{"formula": "SrLa2Te4", "sg": "I-42d", "case": "at T = 600 K", "xc": "r²SCAN+rVV10", "median free path of the heat carriers [nm]": 5.2, "median group velocity v_g of the heat carriers [km/s]": 1.8, "median phonon lifetime (heat-carrying modes) [ps]": 3.0}